Compound	Symmetry	System	Theory	Exfoliation energy in HSE06 without a dispersion term [meV/Å²]
Bi₃SbSe₆	Pmc2₁, no. 26	scheme: MBD-FI, parts: layers	HSE06 without dispersion (on r²SCAN+rVV10's structures)	6.5
tungsten sulfide selenide (WSeS)	P-3m1, no. 164	scheme: MBD-FI, parts: layers	HSE06 without dispersion (on r²SCAN+rVV10's structures)	-2.8